Computed values

Task: estimate the r2SCAN+rVV10 result for Ta2SiO7 (P2/c).
Answer: cell volume V 237.8 Å³, number of atoms in the cell 20 and volume per atom 11.89 Å³

Task: estimate the PET-OMAD-S (machine-learned potential) result for hexagonal YPdAl (P-62m).
Answer: unit-cell volume (Z = 3) 174.3 Å³

Task: estimate the r²SCAN result for PtPo7O16 (C2/c).
Answer: unit cell volume 1355 Å³ and number of atoms in the cell 96

Task: estimate the GGA-PBEsol result for ordered Sc₀.₅Ga₀.₅N (P3̄m1).
Answer: cell volume 123.8 Å³ and number of atoms in the cell 12

Q: What does MACE-MPA-0 (machine-learned potential) give for ScBiAl₂O₆ (P4/mmm)?
A: The volume of the unit cell (10 atoms) is 103.7 Å³.

Task: estimate the r²SCAN result for Cu3AsS4 (I-42m).
Answer: unit cell volume 289.5 Å³ and number of atoms in the cell 16

Q: What does LDA give for Cs5CuSbAs (R3m)?
A: The unit-cell volume (hexagonal axes, 24 atoms) is 898.5 Å³.

Q: What does r²SCAN give for Cu₂Mg₃GeO₆ (C2/m)?
A: The unit cell volume is 507.8 Å³ and the number of atoms in the cell is 48.

Task: estimate the MACE-MPA-0 (machine-learned potential) result for VMnB₂ (Amm2).
Answer: unit cell volume 68.60 Å³, number of formula units Z 2 and volume per atom 8.575 Å³

Q: What does r²SCAN give for Pt₂PdSi (Fmmm)?
A: The cell volume is 464.3 Å³, the number of atoms in the cell is 32 and the volume per atom is 14.51 Å³.

Q: What does LDA give for SnGe₂ (P3̄m1)?
A: The unit cell volume (6 atoms) is 152.7 Å³.

Task: estimate the r2SCAN+rVV10 result for Cs₂PdI₅Br (I4mm).
Answer: volume of the conventional unit cell (18 atoms) 699.1 Å³ and volume per atom 38.84 Å³

Q: What does GGA-PBE give for Y₃VCo₈ (R3m)?
A: The volume of the conventional unit cell (hexagonal axes) is 526.7 Å³ and the number of atoms in the cell is 36.

Task: estimate the r²SCAN result for LaSbSiO₆ (P6₃22).
Answer: unit-cell volume (18 atoms) 227.0 Å³

Task: estimate the GGA-PBEsol result for Sr2Sc2O5 (P4/mmm).
Answer: unit cell volume 127.2 Å³, number of formula units Z 1 and volume per atom 14.13 Å³

Q: What does GGA-PBE give for anatase HfO₂?
A: The volume of the unit cell (12 atoms) is 170.2 Å³.

Task: estimate the HISS result for TiMo₇ (P4/mmm).
Answer: unit-cell volume 122.4 Å³ and number of atoms in the cell 8

Q: What does r2SCAN+rVV10 give for Ba₆As₂P (P2₁/c)?
A: The cell volume V (Z = 2) is 787.0 Å³.

Q: What does GGA-PBEsol give for Cs₃F₂I (P3̄m1)?
A: The volume of the conventional unit cell (Z = 1) is 202.4 Å³.

Q: What does MACE-MPA-0 (machine-learned potential) give for Sn7Ge3Pb2 (P3m1)?
A: The conventional cell volume is 403.6 Å³ and the number of formula units Z is 1.

Q: What does r²SCAN give for SrCuZn2Ga (Imm2)?
A: The unit cell volume is 194.0 Å³ and the number of formula units Z is 2.

Q: What does r2SCAN+rVV10 give for Sc₅Al₃ (I4/mmm)?
A: The unit cell volume is 327.5 Å³ and the number of formula units Z is 2.

Q: What does GGA-PBEsol give for hcp Nb (P63/mmc)?
A: The volume of the unit cell (2 atoms) is 35.99 Å³.

Task: estimate the r²SCAN result for CoGeAs (Pmn21).
Answer: unit cell volume (Z = 2) 90.24 Å³